First-principles data

With hybrid DFT (HSE06), we obtain for Ag2CdGeS3Se (space group Cm, #8) a cell volume V of 384.7 Å³, a number of formula units Z of 2 and a volume per atom of 24.04 Å³. With r²SCAN+D3(BJ), we obtain for zinc-blende InSb (space group F-43m) a cell volume V of 275.9 Å³ and a number of atoms in the cell of 8. Calculations on CdGaAsSe (space group R3m, #160) with OFR2 yield a cell volume V (hexagonal axes, Z = 3) of 300.1 Å³. Calculations on Rb2Ag2SeTe (space group P-6m2, #187) with DFT (LDA) yield a cell volume V of 175.1 Å³, a number of atoms in the cell of 6 and a volume per atom of 29.18 Å³. Calculations on MnGa2 (space group P4/mmm, #123) with DFT (r2SCAN) yield a cell volume V of 49.02 Å³ and a number of formula units Z of 1. Calculations on TaWO4 (space group I-4m2) with vdW-DF-C09 yield a cell volume V of 133.6 Å³ and a number of formula units Z of 2. Calculations on Hf3TaAl2C2 (space group P3m1, #156) with r²SCAN+SOC yield a cell volume V (Z = 1) of 126.7 Å³. Calculations on CaNi3ZnGe (space group P-62m) with DFT (r2SCAN) yield a cell volume V of 264.4 Å³ and a number of formula units Z of 3. Calculations on Au2GeSe3 (space group Cmc2_1, #36) with rev-vdW-DF2 yield a cell volume V (24 atoms) of 613.9 Å³ and a volume per atom of 25.58 Å³. With DFT-PBE, we obtain for Cs3KAg2Bi2 (space group Pm, #6) a cell volume V of 351.7 Å³ and a number of formula units Z of 1. With r²SCAN+U+rVV10, we obtain for CsFeO2 (space group Fd-3m) a cell volume V of 614.7 Å³, a number of formula units Z of 8 and a volume per atom of 19.21 Å³. With PET-OMat-S (machine-learned potential), we obtain for B3 AlP a cell volume V (8 atoms) of 167.1 Å³. Calculations on Sc2TlPAs2 (space group P-6m2, #187) with SevenNet-l3i5 (machine-learned potential) yield a cell volume V of 161.1 Å³ and a number of atoms in the cell of 6. With r²SCAN+D3(BJ), we obtain for WMoS2Se2 (space group Pmc2_1, #26) a cell volume V of 232.2 Å³ and a number of formula units Z of 2. Calculations on ZnCdAlGa3O8 (space group P-1) with r²SCAN+D3(BJ) yield a cell volume V (14 atoms) of 147.2 Å³. With hybrid DFT (HSE06), we obtain for Nb6AlBi (space group Pm-3, #200) a cell volume V of 144.8 Å³, a number of atoms in the cell of 8 and a volume per atom of 18.11 Å³.